Compound & Symmetry & Theory & Remark & Result \\
\hline
monoclinic Sr2GeO4 (strontium orthogermanate) & #14 & MACE-MPA-0 (machine-learned potential) & - & cell volume V (Z = 4) 432.6 Å³ \\
monoclinic PbSSe2TeZn3 & #6 & r²SCAN+SOC & - & cell volume V (8 atoms) 208.6 Å³ \\
tetragonal NNb4Sc3Ti & #123 & r2SCAN & - & volume of the conventional unit cell (9 atoms) 159.2 Å³ \\
monoclinic CrLi4O6Pb & #5 & r2SCAN & - & volume of the conventional unit cell (Z = 2) 235.9 Å³; volume per atom 9.830 Å³ \\
rhombohedral InNbS4 & #166 & PBEsol & - & cell volume (hexagonal axes, 18 atoms) 356.1 Å³ \\
hexagonal Co2Sn3 & #194 & r2SCAN & - & conventional cell volume (Z = 2) 183.3 Å³; volume per atom 18.33 Å³ \\
Fe7CoN2 & Fm-3m & r2SCAN & - & volume of the conventional unit cell (Z = 4) 434.4 Å³ \\
orthorhombic HF (hydrogen fluoride) & #36 & PBE & - & unit-cell volume 94.08 Å³; number of formula units Z 4; volume per atom 11.76 Å³ \\
trigonal MgTe3Zn2 & #156 & PBE & - & conventional cell volume (Z = 2) 372.0 Å³; volume per atom 31.00 Å³ \\
orthorhombic Ca3Co2Sn7 & #65 & r2SCAN & - & unit-cell volume 575.8 Å³; number of atoms in the cell 24; volume per atom 23.99 Å³ \\
orthorhombic AuCu5Sn2 & #38 & PBEsol & - & unit cell volume (Z = 2) 236.1 Å³ \\
monoclinic Co3Ge4Ir & #6 & PBEsol & - & unit-cell volume (Z = 1) 106.4 Å³ \\
monoclinic CdI4Ta & #12 & r²SCAN+D3(BJ) & doubtful: the cells may be in different spin or electronic states, so their differences needn't come from the stated change & unit-cell volume (12 atoms) 408.0 Å³ \\
trigonal GaIn3N4 & #156 & PBEsol & - & conventional cell volume 115.7 Å³; number of atoms in the cell 8 \\
CaF2-type cobalt disilicide & - & PBEsol & - & unit-cell volume (Z = 4) 149.9 Å³; volume per atom 12.49 Å³ \\
Zr2TiCu & P4/mmm & SOGGA & - & cell volume (Z = 1) 72.05 Å³ \\
tetragonal Ca2GaNaO4 & #121 & MACE-MPA-0 (machine-learned potential) & doubtful: it relaxed to a cell whose proportions differ from the given one's by over 8% & unit cell volume 254.7 Å³; number of atoms in the cell 16 \\
monoclinic Al4Be2O11Sc2 & #15 & r2SCAN & - & conventional cell volume (Z = 4) 713.6 Å³; volume per atom 9.390 Å³ \\
CaLaCrO4 & Aem2 & r2SCAN & - & cell volume 356.2 Å³; number of formula units Z 4 \\
hexagonal AgAl6Ga4Li6Pd & #189 & r2SCAN & - & unit cell volume (Z = 1) 282.0 Å³ \\
HfWTa2Si4 & Pm & PBEsol & - & unit cell volume 121.8 Å³; number of atoms in the cell 8 \\
tetragonal MgScTa & #107 & PBEsol & - & unit cell volume 122.1 Å³; number of atoms in the cell 6 \\
hexagonal LiI (lithium iodide) & #186 & PBEsol & - & cell volume (Z = 2) 127.2 Å³; volume per atom 31.80 Å³ \\
orthorhombic AsAuO6Sn2 & #25 & PBE & - & unit cell volume (Z = 1) 136.7 Å³; volume per atom 13.67 Å³ \\